r2SCANh run on Ag8PbMg16ZnGa6S32 in P-42m finished: total spin moment = 0.00 μB/formula unit
DFT-r2SCAN run on CaPtCu4 in P-6m2 finished: total spin moment = 0.00 μB/formula unit